Computed values

Within LAK, B2 HfCo in No. 221 is found to have a volume of the conventional unit cell (Z = 1) of 33.62 Å³.
Within PBEsol, ZrNbSiGe in Pmmm is found to have a volume of the conventional unit cell of 135.6 Å³, a number of formula units Z of 2 and a volume per atom of 16.96 Å³.
cubic FrNbN2 in No. 227 was studied in r2SCAN, where its volume of the conventional unit cell (Z = 8) equals 710.6 Å³ and its volume per atom equals 22.21 Å³.
Within PBEsol, trigonal B6Sb5P in No. 157 is found to have a volume of the conventional unit cell of 198.7 Å³ and a number of formula units Z of 1.
Within PBEsol, tetragonal RbCsMgBr2Cl2 in No. 107 is found to have a volume of the conventional unit cell of 439.3 Å³, a number of formula units Z of 2 and a volume per atom of 31.38 Å³.
Within r2SCAN, rhombohedral PtAuPb2 in No. 166 is found to have a volume of the conventional unit cell (hexagonal axes) of 292.7 Å³ and a number of atoms in the cell of 12.
Within MACE-MPA-0 (machine-learned potential), trigonal Ir2AlIn in No. 164 is found to have a volume of the conventional unit cell of 185.2 Å³, a number of formula units Z of 3 and a volume per atom of 15.44 Å³.
Sc3AlN in Pm-3m was studied in SCAN, where its volume of the conventional unit cell equals 85.05 Å³ and its number of formula units Z equals 1.
Within r2SCAN, Au4Si in I-42m is found to have a volume of the conventional unit cell of 180.2 Å³ and a number of formula units Z of 2.
Within HSE06, tetragonal FrLiCuPo2 in No. 119 is found to have a volume of the conventional unit cell of 329.1 Å³, a number of formula units Z of 2 and a volume per atom of 32.91 Å³.
Within MS1, L12 VNi3 in No. 221 is found to have a volume of the conventional unit cell of 43.82 Å³, a number of atoms in the cell of 4 and a volume per atom of 10.96 Å³.
orthorhombic calcium metagermanate perovskite was studied in MACE-MPA-0 (machine-learned potential), where its volume of the conventional unit cell (20 atoms) equals 215.5 Å³.
cubic Nb6AlAs in No. 200 was studied in PBEsol, where its volume of the conventional unit cell (Z = 1) equals 133.4 Å³.
BaY2O4 in Fd-3m was studied in PET-OMAD-S (machine-learned potential), where its volume of the conventional unit cell equals 967.9 Å³ and its number of formula units Z equals 8.
Within r2SCAN+U, MnInO3 in P63cm is found to have a volume of the conventional unit cell of 347.4 Å³, a number of atoms in the cell of 30 and a volume per atom of 11.58 Å³.
Within r2SCAN, rock-salt gallium(III) arsenide is found to have a volume of the conventional unit cell (Z = 4) of 151.4 Å³.
monoclinic YLu3Sb2Te2 in No. 8 was studied in PET-OMAD-S (machine-learned potential) (remark: doubtful: this method may have relaxed the cell to another structure than the given one), where its volume of the conventional unit cell equals 444.4 Å³, its number of formula units Z equals 2 and its volume per atom equals 27.77 Å³.
Within PET-MAD-S 1.6 (machine-learned potential), tetragonal AgCu2VSe4 in No. 111 is found to have a volume of the conventional unit cell of 194.4 Å³ and a number of atoms in the cell of 8.
trigonal Ag2PtNi in No. 156 was studied in SevenNet-0 (machine-learned potential), where its volume of the conventional unit cell equals 62.26 Å³, its number of atoms in the cell equals 4 and its volume per atom equals 15.57 Å³.
scheelite zirconium germanate was studied in PBE0, where its volume of the conventional unit cell (24 atoms) equals 249.4 Å³.
Within PBEsol, monoclinic Sc4SiGeSe2 in No. 10 is found to have a volume of the conventional unit cell of 159.2 Å³ and a number of formula units Z of 1.
Within r2SCAN+D3(BJ)+SOC, tetragonal SrMgPt2Sn in No. 119 is found to have a volume of the conventional unit cell of 217.5 Å³ and a number of formula units Z of 2.
InGe2As3Te in Cm was studied in r2SCAN+rVV10, where its volume of the conventional unit cell equals 370.6 Å³, its number of atoms in the cell equals 14 and its volume per atom equals 26.47 Å³.
monoclinic ordered Ta0.5Nb0.5W in No. 6 was studied in PET-OMAD-S (machine-learned potential), where its volume of the conventional unit cell (4 atoms) equals 66.14 Å³ and its volume per atom equals 16.54 Å³.
Within PBE, CaRhBe in Pnma is found to have a volume of the conventional unit cell (Z = 4) of 208.2 Å³ and a volume per atom of 17.35 Å³.
Within PBE, monoclinic selenium (Se) in No. 5 (remark: doubtful: it relaxed to a cell whose proportions differ from the given one's by over 8%) is found to have a volume of the conventional unit cell of 177.8 Å³ and a number of atoms in the cell of 6.
Within r2SCAN, Mn2Ru3Al in Cmmm is found to have a volume of the conventional unit cell of 159.7 Å³ and a number of formula units Z of 2.
tetragonal CoNiAu2Sn8 in No. 139 was studied in BLYP, where its volume of the conventional unit cell equals 605.4 Å³, its number of atoms in the cell equals 24 and its volume per atom equals 25.23 Å³.
Sc2O3 in Pna21 was studied in r2SCAN, where its volume of the conventional unit cell (Z = 8) equals 492.8 Å³.
CsRbMoS4 in P21/m was studied in r2SCAN+rVV10, where its volume of the conventional unit cell equals 437.1 Å³, its number of atoms in the cell equals 14 and its volume per atom equals 31.22 Å³.
Within HSE06, YHfCu in P4/nmm is found to have a volume of the conventional unit cell of 135.4 Å³ and a number of atoms in the cell of 6.
Within PET-OMat-S (machine-learned potential), rhombohedral B2NSb in No. 160 is found to have a volume of the conventional unit cell (hexagonal axes) of 145.9 Å³ and a number of formula units Z of 3.